[r2SCAN+rVV10] NiAl(110) on NbB(010) (CrB structure): interfacial work of separation = 3.80 J/m², adhesion energy Wad (capped at twice the metal's surface energy) = 3.80 J/m², contact angle (CA) = 25 deg, vertical distance across the interface = 2.13 Å
[a learned potential, harmonic, on a structure that the potential relaxed and DFT didn't] V₂Mo₃O₁₄ in Pmn2₁: frequency of the softest zone-centre optic mode with a machine-learning interatomic potential (negative when imaginary) = -27 cm-1, ML-potential frequency of the top Gamma-point phonon excluding the LO shift = 991 cm-1, lowest vibrational wavenumber among modes that double the unit cell (machine-learned force field, negative when imaginary) = -73 cm-1, imaginary soft-mode frequency from an ML potential (most negative value, 0 if none) = -73 cm-1, MLIP maximum phonon frequency = 1060 cm-1